Simulation summary

According to r2SCAN, TiNi2Si2Bi (P4mm) (remark: the magnetic order is undecided) has a magnetic moment of 0.13 μB/formula unit.

According to r2SCAN, RbAuF6 (rubidium gold fluoride) (No. 132) has a magnetic moment of 0.00 μB/formula unit.

According to r2SCAN, Ca3Ru4Ge4 (I-43m) has a net moment per formula unit of 0.00 μB.

At the HSE06 level, intermetallic Ta2FeCoNi4 (No. 65) (remark: doubtful: the cell isn't fully relaxed; another spin order may be lower) shows a net magnetic moment of 4.49 μB/formula unit.

According to r2SCAN+rVV10, intermetallic Ta5W (No. 12) has a total spin moment of 0.00 μB/formula unit.

At the r2SCAN level, ZnGeAsP (No. 24) shows a net moment of 0.00 μB/formula unit.

At the PBEsol level, YScMn2O6 (P-3m1) (remark: another spin order may be lower) shows a total spin moment per formula unit of 7.75 μB.

According to HSE06, Fe3W (Pm-3m) (remark: another spin order may be lower) has a magnetic moment of 3.96 μB/formula unit.

At the r2SCAN level, HgInF4 (P-1) shows a net magnetic moment of 0.00 μB per formula unit.

At the HSE06 level, Mn8GaGe3 (manganese gallium germanide) (No. 38) (remark: another spin order may be lower) shows a net moment of 32.05 μB/formula unit.

According to r2SCAN, RbMnRuAs2 (rubidium manganese ruthenium arsenide) (No. 119) has a net magnetic moment of 2.58 μB per formula unit.

At the r2SCAN level, intermetallic Mg8NiIn2 (No. 71) shows a total magnetic moment of 0.00 μB/formula unit.

According to r2SCAN+rVV10, BiIn2Se3I (No. 160) has a total spin moment of 0.00 μB/formula unit.

At the r2SCAN+rVV10 level, HfTe2 (hafnium ditelluride) (No. 166) shows a total magnetic moment of 0.00 μB per formula unit.

At the r2SCAN level, Co2Si-type dinickel germanide shows a magnetic moment per formula unit of 0.00 μB.

At the r2SCAN level, AgMg2InS4 (Cm) shows a magnetic moment of 0.00 μB per formula unit.

According to r2SCAN+rVV10, Cs2AgBiF6 (cesium silver bismuth fluoride) (No. 225) has a total magnetization per formula unit of 0.00 μB.

According to PBE, Cu2NBr (No. 156) (remark: another spin order may be lower) has a magnetic moment per formula unit of 0.71 μB.

At the r2SCAN level, NaLiS (sodium lithium sulfide) (No. 194) shows a magnetic moment per formula unit of 0.00 μB.

At the PBEsol+SOC level, CuBi2CrO6 (copper bismuth chromium oxide) (No. 12) (remark: another spin order may be lower) shows a net magnetic moment of 2.41 μB per formula unit.

At the r2SCAN level, intermetallic Ba3Ag4Ga2 (No. 12) shows a net magnetic moment of 1.09 μB per formula unit.

According to r2SCAN+U, B1 manganese(II) oxide has a magnetic moment of 0.00 μB/formula unit.

According to BEEF-vdW, CaMnRuSi2 (calcium manganese ruthenium silicide) (No. 119) (remark: another spin order may be lower) has a net magnetic moment of 2.44 μB/formula unit.

At the r2SCAN level, V2IrGa (Immm) shows a net magnetic moment of 0.00 μB per formula unit.

At the r2SCAN+D4 level, PtTe5 (platinum telluride) (No. 164) shows a magnetic moment of 0.00 μB per formula unit.

According to r2SCANh, BiCdO3 (bismuth cadmium oxide) (No. 146) has a total spin moment of 0.00 μB per formula unit.

At the PBEsol level, intermetallic FeCo2Ni (No. 25) (remark: another spin order may be lower) shows a net magnetic moment of 6.21 μB/formula unit.

At the r2SCAN level, Na3BS3 (C2/c) shows a magnetic moment of 0.00 μB per formula unit.

According to r2SCAN, CrB-type ZrCu has a total spin moment of 0.00 μB per formula unit.

At the HSE06 level, InAs3O6 (No. 4) shows a total magnetic moment of 0.00 μB/formula unit.

At the PBEsol level, MgNiO2 (magnesium nickel oxide) (No. 166) shows a net moment per formula unit of 0.00 μB.

According to r2SCAN, Pt2WO5 (platinum tungsten oxide) (No. 1) has a total magnetization per formula unit of 0.00 μB.